{"formula": "Mg₄PdCu", "sg": "I422", "xc": "r2SCAN", "total spin moment per formula unit [μB]": 0.00}
{"formula": "Ba2CaCeGd2Cu2Ti2O14", "sg": "P4mm", "xc": "r2SCAN+U", "total spin moment per formula unit [μB]": 0.00}
{"formula": "La4Cu3Si", "sg": "Pmm2", "xc": "r2SCAN", "total spin moment per formula unit [μB]": 0.00}
{"formula": "N2S3O2·H2O", "sg": "Cm", "xc": "r2SCAN+D4", "total spin moment per formula unit [μB]": 0.00}
{"formula": "MgAl₂SnS₅", "sg": "P3̄m1", "xc": "r2SCAN+rVV10", "total spin moment per formula unit [μB]": 0.00}
{"formula": "Ba₂MgBiN", "sg": "P4/mmm", "xc": "r2SCAN+rVV10", "total spin moment per formula unit [μB]": 0.00}
{"formula": "Ac₂Si₃O₉", "sg": "I23", "xc": "r2SCAN", "total spin moment per formula unit [μB]": 0.00}
{"formula": "PbSnF8", "sg": "C2/c", "xc": "r2SCAN+rVV10", "total spin moment per formula unit [μB]": 0.00}
{"formula": "NaEuCd₂", "sg": "P4/mmm", "xc": "LAK", "remark": "another spin order may be lower", "total spin moment per formula unit [μB]": 7.85}
{"formula": "Ba₂TiNbO₆", "sg": "Fm3̄m", "xc": "r2SCAN+U", "total spin moment per formula unit [μB]": 0.55}
{"formula": "La₂TiMnO₆", "sg": "P4/mmm", "xc": "PBE+U", "remark": "another spin order may be lower", "total spin moment per formula unit [μB]": 4.17}
{"formula": "ThCr2Si2-type BaPd₂As₂", "sg": "I4/mmm", "xc": "r2SCAN+rVV10", "total spin moment per formula unit [μB]": 0.00}
{"formula": "Mg₂GeO₄", "sg": "Imma", "xc": "r2SCAN", "total spin moment per formula unit [μB]": 0.00}
{"formula": "CoPtNi₄", "sg": "P2/m", "xc": "rVV10", "remark": "another spin order may be lower", "total spin moment per formula unit [μB]": 4.66}
{"formula": "PbBiCuO₂Te", "sg": "P4/nmm", "xc": "r2SCAN+rVV10", "total spin moment per formula unit [μB]": 0.00}
{"formula": "PbInI₃", "sg": "R3̄", "xc": "BEEF-vdW", "total spin moment per formula unit [μB]": 0.00}